Calculated properties

Compound  Symmetry  Functional  Remark  Total magnetic moment per formula unit [μB]
Ca8Pa7TeF48  I4mm  r²SCAN  the magnetic order is undecided  7.00
NaNO2  C2/c  r²SCAN  -  0.00
NaRhSe2  R-3m, no. 166  r²SCAN  -  0.00
MoCo3  Pm-3m, no. 221  LDA  another spin order may be lower  0.6